First-principles data

DFT (r2SCAN) predicts that orthorhombic FeAs4 in C2221 has a hole mass along the a-axis of 0.91 mₑ, a hole effective mass along the c axis of 1.4 mₑ and a hole mass along the b-axis of 4.1 mₑ. DFT (r2SCAN) predicts that monoclinic BaSi(PO4)2 in C2/m has a hole mass along the b-axis of 1.0 mₑ, a m_h* (37° from c) of 3.5 mₑ and a m* of holes at 37° from the normal to (100) of 17 mₑ. r2SCAN+rVV10 gives monoclinic SiBr2F10 in P21/c a m* of holes at 15° from the normal to (100) of 10 mₑ and a m_h* (15° from c) of 17 mₑ. DFT (r2SCAN) predicts that monoclinic Li2HgS2 in C2/m has a hole effective mass along the c axis of 0.77 mₑ, a hole mass along the b-axis of 1.6 mₑ and a m_h* normal to the bc plane of 2.2 mₑ. r2SCAN+rVV10 predicts that orthorhombic CoC4N2H4Cl2 in Cmmm has a hole effective mass along the c axis of 7.3 mₑ. DFT (r2SCAN) predicts that gamma-LiIO3 has a hole mass along the a-axis of 3.0 mₑ, a hole effective mass along the c axis of 4.2 mₑ and a hole mass along the b-axis of 14 mₑ. DFT (r2SCAN) gives tetragonal Mg2ZnCrN4 in I-42m an ab-plane hole mass of 1.1 mₑ and a hole effective mass along the c axis of 6.3 mₑ. r2SCAN+U predicts that orthorhombic Sr2CoRhO5 in Cmc21 has a hole mass along the a-axis of 2.8 mₑ and a hole mass along the b-axis of 43 mₑ. r2SCAN+rVV10 gives trigonal CaBrCl in P3m1 an ab-plane hole mass of 3.0 mₑ and a hole effective mass along the c axis of 0.79 mₑ. r2SCAN+rVV10 predicts that tetragonal NH4AuWSe4 in I-4 has an ab-plane hole mass of 4.2 mₑ and a hole effective mass along the c axis of 0.68 mₑ. DFT (r2SCAN) predicts that monoclinic SrCuInP2 in C2/m has a hole mass along the b-axis of 0.12 mₑ, a m* of holes at 4° from the normal to (100) of 1.3 mₑ and a m_h* (4° from c) of 5.7 mₑ. r2SCAN+rVV10 gives tetragonal K7O2I2Br in I4/mmm an ab-plane hole mass of 1.4 mₑ. r2SCAN+U+rVV10 predicts that monoclinic Fe2OBr3 in C2/m has a hole mass along the b-axis of 13 mₑ and a m_h* (9° from c) of 50 mₑ. r2SCAN+U gives monoclinic K4NiPd3O8 in C2/m a m* of holes at 11° from the normal to (100) of 0.94 mₑ, a hole mass along the b-axis of 3.6 mₑ and a m_h* (11° from c) of 4.9 mₑ. r2SCAN+rVV10 gives orthorhombic Cs2Ag2TiTe4 in C222 a hole effective mass along the c axis of 0.66 mₑ, a hole mass along the b-axis of 0.77 mₑ and a hole mass along the a-axis of 0.81 mₑ. r2SCAN+U+rVV10 gives rhombohedral Cs3K3MnBr8 in R-3m an ab-plane hole mass of 18 mₑ. DFT (r2SCAN) predicts that YVIr2Sb2 in Pmn21 has a hole mass along the a-axis of 0.57 mₑ, a hole effective mass along the c axis of 0.99 mₑ and a hole mass along the b-axis of 17 mₑ. r2SCAN+rVV10 predicts that monoclinic ordered Cs0.4Rb0.6Br in C2/m has an effective hole mass along a direction tilted 19° from the normal to the a–b plane of 2.1 mₑ, a m_h at 19° to [100] of 9.1 mₑ and a hole mass along the b-axis of 13 mₑ. r2SCAN+U gives monoclinic Na2Ni2TeO6 in C2/m a hole mass along the b-axis of 3.6 mₑ and a hole mass along the a-axis of 20 mₑ. r2SCAN+rVV10 gives BaCuPuTe3 in Cmcm a hole effective mass along the c axis of 0.34 mₑ and a hole mass along the a-axis of 1.0 mₑ. r2SCAN+U+rVV10 gives monoclinic CsSrMnBr5 in C2/c a m* of holes at 4° from the normal to (100) of 1.3 mₑ, a m_h* (4° from c) of 3.5 mₑ and a hole mass along the b-axis of 3.8 mₑ. r2SCAN+rVV10 predicts that monoclinic CdRuCl6 in C2/m has a m_h* (17° from c) of 5.2 mₑ, a m* of holes at 17° from the normal to (100) of 11 mₑ and a hole mass along the b-axis of 23 mₑ. DFT (r2SCAN) predicts that rhombohedral MgSc2HfO6 in R3 has an ab-plane hole mass of 7.3 mₑ and a hole effective mass along the c axis of 4.9 mₑ. r2SCAN+rVV10 predicts that KAgTeCl6 in P312 has an ab-plane hole mass of 7.8 mₑ and a hole effective mass along the c axis of 8.4 mₑ. r2SCAN+rVV10 predicts that hexagonal CeHoH2I4 in P-6m2 has an ab-plane hole mass of 14 mₑ. r2SCAN+rVV10 predicts that CsTlTcBr6 in C2 has a hole effective mass along a direction 2° from [101] of 8.9 mₑ, a hole mass along the b-axis of 14 mₑ and a hole effective mass along a direction 3° from [10−1] of 30 mₑ. DFT (r2SCAN) gives CdZnSeS in P3m1 an ab-plane hole mass of 0.88 mₑ and a hole effective mass along the c axis of 1.6 mₑ. DFT (r2SCAN) gives tetragonal KAlH4 in I41/a an ab-plane hole mass of 2.1 mₑ and a hole effective mass along the c axis of 1.9 mₑ. DFT (r2SCAN) gives tetragonal Zn4O3S in I-42m an ab-plane hole mass of 1.5 mₑ and a hole effective mass along the c axis of 1.8 mₑ. DFT (r2SCAN) predicts that tetragonal CsIF4 in I4/mcm has a hole effective mass along the c axis of 28 mₑ. r2SCAN+rVV10 gives YAg5Te4 in Immm a hole mass along the a-axis of 0.067 mₑ, a hole mass along the b-axis of 0.76 mₑ and a hole effective mass along the c axis of 1.6 mₑ. r2SCAN+rVV10 gives rhombohedral GaNpCl4 in R-3m an ab-plane hole mass of 3.5 mₑ and a hole effective mass along the c axis of 9.1 mₑ.